Formula; Space group; Theory; Largest long-lived d-shell local moment in the paramagnetic state [μ_B]; Largest instantaneous d-electron local moment [μ_B]; m*/m_band
Ti2CrIr2NiGa2; P-4m2; PBEsol+DMFT; 1.498; 2.420; 2.172